r²SCAN with HSE06 band edges run on berlinite (aluminium orthophosphate), O interstitial (O_{i}) finished: zero phonon line (hole capture at charge -1) = 3.94 eV, relaxation energy (hole capture at charge -1) = 2.79 eV, emission peak if radiative (hole capture at charge -1) = 1.15 eV, emission width at 300 K (hole capture at charge -1) = 0.95 eV
r²SCAN with HSE06 band edges run on rocksalt magnesium monoxide, Pd interstitial defect (Pd_{i}) finished: zero phonon line (electron capture at charge +1) = 3.42 eV
r²SCAN with HSE06 band edges run on orthorhombic La4SiO8 (Pnma), C dopant on an O site (C_{O}), site 4c at 0.34 0.25 0.76 (remark: further charges may be stable) finished: zero phonon line (electron capture at charge +3) = 2.95 eV, relaxation energy (electron capture at charge +3) = 1.19 eV, mean phonon energy (electron capture at charge +3) = 79 meV, lower bound on the Huang Rhys factor (electron capture at charge +3) = 15.1, classical barrier to nonradiative capture (electron capture at charge +3) = 0.65 eV, emission peak if radiative (electron capture at charge +3) = 1.76 eV
r²SCAN with HSE06 band edges run on triclinic TiZr3Sr4O12 (P-1), Zr-on-Sr antisite defect (Zr_{Sr}), site 2i at 0.5 0.98 0.74 (remark: further charges may be stable) finished: zero phonon line (hole capture at charge +1) = 3.80 eV, relaxation energy (hole capture at charge +1) = 0.98 eV, mean phonon energy (hole capture at charge +1) = 76 meV, lower bound on the Huang Rhys factor (hole capture at charge +1) = 12.9, classical barrier to nonradiative capture (hole capture at charge +1) = 2.02 eV, emission peak if radiative (hole capture at charge +1) = 2.82 eV
r²SCAN+rVV10 with HSE06 band edges run on WOBr4 (I4), Tb on W's site (remark: further charges may be stable) finished: zero phonon line (hole capture at charge -2) = 1.43 eV, relaxation energy (hole capture at charge -2) = 0.69 eV, mean phonon energy (hole capture at charge -2) = 7 meV, lower bound on the Huang Rhys factor (hole capture at charge -2) = 94.2, classical barrier to nonradiative capture (hole capture at charge -2) = 0.20 eV, emission peak if radiative (hole capture at charge -2) = 0.74 eV
r²SCAN with HSE06 band edges run on brannerite-type zinc metavanadate (C2/m), Zn interstitial (Zn_{i}) (remark: further charges may be stable) finished: zero phonon line (hole capture at charge +1) = 2.50 eV, relaxation energy (hole capture at charge +1) = 0.46 eV, mean phonon energy (hole capture at charge +1) = 84 meV, lower bound on the Huang Rhys factor (hole capture at charge +1) = 5.5, classical barrier to nonradiative capture (hole capture at charge +1) = 2.25 eV, emission peak if radiative (hole capture at charge +1) = 2.04 eV
r²SCAN with HSE06 band edges run on scheelite-type lutetium vanadate (I41/a), H interstitial defect (H_{i}) finished: zero phonon line (hole capture at charge 0) = 2.94 eV, relaxation energy (hole capture at charge 0) = 0.88 eV, mean phonon energy (hole capture at charge 0) = 77 meV, lower bound on the Huang Rhys factor (hole capture at charge 0) = 11.4, classical barrier to nonradiative capture (hole capture at charge 0) = 1.20 eV, emission peak if radiative (hole capture at charge 0) = 2.06 eV
r²SCAN+rVV10 with HSE06 band edges run on orthorhombic CuKS (Pnma), Zn dopant on a Cu site (Zn_{Cu}) finished: zero phonon line (hole capture at charge 0) = 1.94 eV, relaxation energy (hole capture at charge 0) = 0.74 eV, mean phonon energy (hole capture at charge 0) = 22 meV, lower bound on the Huang Rhys factor (hole capture at charge 0) = 34.3, classical barrier to nonradiative capture (hole capture at charge 0) = 0.49 eV, emission peak if radiative (hole capture at charge 0) = 1.20 eV
r²SCAN with HSE06 band edges run on triclinic MoNb2O8 (P1), Mo interstitial (Mo_{i}) (remark: further charges may be stable) finished: zero phonon line (hole capture at charge +5) = 1.69 eV, relaxation energy (hole capture at charge +5) = 1.26 eV, mean phonon energy (hole capture at charge +5) = 65 meV, classical barrier to nonradiative capture (hole capture at charge +5) = 0.04 eV
r²SCAN with HSE06 band edges run on AcSF (P4/nmm), N on S's site (remark: further charges may be stable) finished: zero phonon line (hole capture at charge -1) = 1.60 eV, relaxation energy (hole capture at charge -1) = 0.94 eV, mean phonon energy (hole capture at charge -1) = 23 meV, lower bound on the Huang Rhys factor (hole capture at charge -1) = 40.7, classical barrier to nonradiative capture (hole capture at charge -1) = 0.12 eV, emission peak if radiative (hole capture at charge -1) = 0.66 eV
r²SCAN+rVV10 with HSE06 band edges run on SrThBr6 (Pmma), Li on Sr's site (remark: further charges may be stable) finished: zero phonon line (electron capture at charge 0) = 2.62 eV, relaxation energy (electron capture at charge 0) = 1.31 eV, mean phonon energy (electron capture at charge 0) = 17 meV, lower bound on the Huang Rhys factor (electron capture at charge 0) = 79.2, classical barrier to nonradiative capture (electron capture at charge 0) = 0.33 eV, emission peak if radiative (electron capture at charge 0) = 1.31 eV
DD-RSH-CAM run on beta-Si3N4 (P63/m), Pt on Si's site finished: zero phonon line (hole capture at charge -2) = 3.86 eV, relaxation energy (hole capture at charge -2) = 0.86 eV, mean phonon energy (hole capture at charge -2) = 78 meV, lower bound on the Huang Rhys factor (hole capture at charge -2) = 11.0, classical barrier to nonradiative capture (hole capture at charge -2) = 2.64 eV, emission peak if radiative (hole capture at charge -2) = 3.01 eV
r²SCAN with HSE06 band edges run on orthorhombic ordered Sr0.75Ca0.25O (Cmmm), O interstitial (O_{i}) finished: zero phonon line (hole capture at charge -2) = 2.64 eV, relaxation energy (hole capture at charge -2) = 1.22 eV, mean phonon energy (hole capture at charge -2) = 38 meV, lower bound on the Huang Rhys factor (hole capture at charge -2) = 31.8, classical barrier to nonradiative capture (hole capture at charge -2) = 0.41 eV, emission peak if radiative (hole capture at charge -2) = 1.42 eV
r²SCAN with HSE06 band edges run on P2O5 (Fdd2), N on O's site, site 16b at 0.07 0.36 0.47 (remark: further charges may be stable) finished: zero phonon line (electron capture at charge 0) = 4.95 eV, relaxation energy (electron capture at charge 0) = 1.25 eV, mean phonon energy (electron capture at charge 0) = 96 meV, lower bound on the Huang Rhys factor (electron capture at charge 0) = 13.0, classical barrier to nonradiative capture (electron capture at charge 0) = 2.73 eV, emission peak if radiative (electron capture at charge 0) = 3.70 eV
r²SCAN with HSE06 band edges run on monoclinic monocalcium gallate, Ga interstitial (Ga_{i}) (remark: further charges may be stable) finished: zero phonon line (hole capture at charge +1) = 2.75 eV, relaxation energy (hole capture at charge +1) = 1.36 eV, mean phonon energy (hole capture at charge +1) = 50 meV, lower bound on the Huang Rhys factor (hole capture at charge +1) = 27.5, classical barrier to nonradiative capture (hole capture at charge +1) = 0.35 eV, emission peak if radiative (hole capture at charge +1) = 1.39 eV
r²SCAN with HSE06 band edges run on pyrochlore LHO (Fd-3m), Hf interstitial (Hf_{i}) (remark: further charges may be stable) finished: zero phonon line (hole capture at charge +3) = 4.07 eV, relaxation energy (hole capture at charge +3) = 0.80 eV, mean phonon energy (hole capture at charge +3) = 63 meV, lower bound on the Huang Rhys factor (hole capture at charge +3) = 12.7, classical barrier to nonradiative capture (hole capture at charge +3) = 3.32 eV, emission peak if radiative (hole capture at charge +3) = 3.27 eV
r²SCAN+rVV10 with HSE06 band edges run on ilmenite-type SnTiO3 (R-3), O vacancy defect (Vac_{O}) (remark: further charges may be stable) finished: zero phonon line (hole capture at charge 0) = 0.95 eV, relaxation energy (hole capture at charge 0) = 0.58 eV, mean phonon energy (hole capture at charge 0) = 52 meV, lower bound on the Huang Rhys factor (hole capture at charge 0) = 11.2, classical barrier to nonradiative capture (hole capture at charge 0) = 0.06 eV
r²SCAN with HSE06 band edges run on rhombohedral thorium nitride fluoride (ThNF) (R-3m), N interstitial (N_{i}) finished: zero phonon line (electron capture at charge 0) = 2.28 eV, relaxation energy (electron capture at charge 0) = 1.04 eV, mean phonon energy (electron capture at charge 0) = 68 meV, lower bound on the Huang Rhys factor (electron capture at charge 0) = 15.2, classical barrier to nonradiative capture (electron capture at charge 0) = 0.37 eV, emission peak if radiative (electron capture at charge 0) = 1.23 eV
r²SCAN with HSE06 band edges run on tetragonal BeCN2 (I-4m2), Cu dopant on a Be site (Cu_{Be}) finished: zero phonon line (electron capture at charge 0) = 3.29 eV, relaxation energy (electron capture at charge 0) = 0.48 eV, mean phonon energy (electron capture at charge 0) = 92 meV, lower bound on the Huang Rhys factor (electron capture at charge 0) = 5.2, classical barrier to nonradiative capture (electron capture at charge 0) = 4.10 eV, emission peak if radiative (electron capture at charge 0) = 2.81 eV
r²SCAN+rVV10 with HSE06 band edges run on stibnite diantimony trisulfide (Pnma), Cl dopant on a S site (Cl_{S}), site 4c at 0.38 0.25 0.56 finished: zero phonon line (hole capture at charge -1) = 1.08 eV, relaxation energy (hole capture at charge -1) = 0.71 eV, mean phonon energy (hole capture at charge -1) = 12 meV, lower bound on the Huang Rhys factor (hole capture at charge -1) = 61.7, classical barrier to nonradiative capture (hole capture at charge -1) = 0.05 eV
r²SCAN+rVV10 with HSE06 band edges run on rhombohedral BeK4P2 (R-3m), Be vacancy defect (Vac_{Be}) finished: zero phonon line (hole capture at charge 0) = 1.00 eV, relaxation energy (hole capture at charge 0) = 0.55 eV, mean phonon energy (hole capture at charge 0) = 28 meV, lower bound on the Huang Rhys factor (hole capture at charge 0) = 19.9, classical barrier to nonradiative capture (hole capture at charge 0) = 0.09 eV, emission peak if radiative (hole capture at charge 0) = 0.45 eV
r²SCAN with HSE06 band edges run on orthorhombic Dy2OS2 (Pnma), S vacancy defect (Vac_{S}), site 4c at 0.4 0.25 0.01 (remark: further charges may be stable) finished: zero phonon line (hole capture at charge +1) = 2.02 eV, mean phonon energy (hole capture at charge +1) = 29 meV
r²SCAN with HSE06 band edges run on orthorhombic yttrium orthoscandate (YScO3) (Pnma), Zr dopant on an Y site (Zr_{Y}) finished: zero phonon line (hole capture at charge 0) = 5.04 eV, relaxation energy (hole capture at charge 0) = 1.31 eV, mean phonon energy (hole capture at charge 0) = 55 meV, classical barrier to nonradiative capture (hole capture at charge 0) = 2.67 eV, emission peak if radiative (hole capture at charge 0) = 3.74 eV, emission width at 300 K (hole capture at charge 0) = 0.71 eV
r²SCAN+rVV10 with HSE06 band edges run on CsErCdTe3 (Cmcm), Te vacancy, site 8f at 0 0.38 0.54 (remark: further charges may be stable) finished: zero phonon line (electron capture at charge +1) = 1.66 eV, relaxation energy (electron capture at charge +1) = 0.69 eV, mean phonon energy (electron capture at charge +1) = 12 meV, lower bound on the Huang Rhys factor (electron capture at charge +1) = 59.6, classical barrier to nonradiative capture (electron capture at charge +1) = 0.34 eV, emission peak if radiative (electron capture at charge +1) = 0.97 eV